First-principles data

According to DFT (PBE), Ti2AsO (P63/mmc) has a unit cell volume of 105.3 Å³, a number of formula units Z of 2 and a volume per atom of 13.16 Å³.